r²SCAN+U+rVV10 predicts that TiTlCl3 in Cmcm has a density of 4.71 g/cm³ and an energy above competing phases of 6 meV/atom. r2SCAN meta-GGA gives Ir2TaLu in Fm-3m a density of 17.79 g/cm³, an energy above competing phases of 292 meV/atom, a cohesive energy of 7.23 eV/atom and a states at Fermi level of 0.92 per eV per atom. r2SCAN meta-GGA gives Ba3Cu5O10 in P-1 a density of 5.32 g/cm³, an energy above competing phases of -16 meV/atom, a cohesive energy of 4.54 eV/atom and a states at Fermi level of 0.13 per eV per atom. r2SCAN meta-GGA gives IrSc3C4 in C2/m a density of 6.71 g/cm³, an energy above competing phases of -23 meV/atom, a cohesive energy of 6.83 eV/atom and a states at Fermi level of 0.17 per eV per atom. r2SCAN meta-GGA gives Ga4Sb2O9 in P-3c1 a density of 5.40 g/cm³ and a cohesive energy of 4.62 eV/atom. r²SCAN+rVV10 gives PdTl2I2Cl4 in I4/mmm a density of 5.76 g/cm³, an energy above competing phases of 22 meV/atom and a cohesive energy of 2.71 eV/atom. r2SCAN meta-GGA predicts that orthorhombic cesium perchlorate has a density of 3.32 g/cm³, an energy above competing phases of 16 meV/atom and a cohesive energy of 2.98 eV/atom. Experimentally, it has a density of 3.327 g/cm³ (orthorhombic, 277 K). r2SCAN meta-GGA predicts that ilmenite-type calcium stannate has a density of 5.14 g/cm³, an energy above competing phases of 12 meV/atom and a cohesive energy of 5.23 eV/atom. In experiments on CaSnO3 (perovskite type, Pnma), the density is 5.572 g/cm³ (X-ray cell volume). r2SCAN meta-GGA predicts that fluorite uranium dioxide has a density of 10.96 g/cm³ and a cohesive energy of 7.39 eV/atom. As measured, UO2 (Fm-3m) has a density of 10.97 g/cm³ (ceramic, sintered) and a cohesive energy of 7.303 eV per atom (heats of formation). r2SCAN meta-GGA predicts that V2LiKO6 in Fdd2 has a density of 2.17 g/cm³, an energy above competing phases of 54 meV/atom and a cohesive energy of 5.37 eV/atom. r²SCAN+D4 gives ZnAs2O3Cl2 in Pnma a density of 3.97 g/cm³ and an energy above competing phases of 13 meV/atom. r²SCAN+rVV10 gives Cs2NaInF6 in Fm-3m a density of 5.02 g/cm³, an energy above competing phases of -48 meV/atom and a cohesive energy of 4.14 eV/atom. Experiment gives it a density of 4.87 g/cm³ (K2NaCrF6 type, X-ray density). r²SCAN+rVV10 gives uranium nitride bromide in Pmmn a density of 7.44 g/cm³, an energy above competing phases of 99 meV/atom and a cohesive energy of 5.83 eV/atom. r²SCAN+U gives FeKRb2F6 in Fm-3m a density of 3.61 g/cm³ and an energy above competing phases of -16 meV/atom. r²SCAN+rVV10 gives Hg2P3Cl in C2/c a density of 6.70 g/cm³, an energy above competing phases of -44 meV/atom and a cohesive energy of 2.55 eV/atom. r²SCAN+U+rVV10 predicts that Rb2MnBr4 in I4/mmm has a density of 3.81 g/cm³ and an energy above competing phases of 10 meV/atom. r²SCAN+U+rVV10 predicts that Cs2KMnCl6 in I4/mmm has a density of 3.16 g/cm³ and an energy above competing phases of 13 meV/atom. r²SCAN+rVV10 gives Pd3KBr7 in R3 a density of 5.09 g/cm³, an energy above competing phases of 49 meV/atom and a cohesive energy of 2.88 eV/atom. r²SCAN+rVV10 gives PtRaI6 in R-3 a density of 6.55 g/cm³, an energy above competing phases of 33 meV/atom and a cohesive energy of 2.91 eV/atom. r2SCAN meta-GGA predicts that TcCuBa2O6 in I4/mmm has a density of 6.67 g/cm³, a cohesive energy of 5.23 eV/atom and a states at Fermi level of 0.45 per eV per atom. r2SCAN meta-GGA predicts that Na2GeTeO6 in P-31c has a density of 4.75 g/cm³, an energy above competing phases of -48 meV/atom and a cohesive energy of 4.22 eV/atom. r²SCAN+rVV10 predicts that K2TlAs5S9 in P1 has a density of 3.48 g/cm³, an energy above competing phases of 39 meV/atom and a cohesive energy of 3.23 eV/atom. r2SCAN meta-GGA predicts that Ni3MgC in Pm-3m has a density of 6.51 g/cm³, an energy above competing phases of 53 meV/atom, a cohesive energy of 4.77 eV/atom and a states at Fermi level of 0.96 per eV per atom. DFT (PBE) gives Tb4Co7Ge6 in Im-3m a density of 9.11 g/cm³ and a states at Fermi level of 0.74 per eV per atom.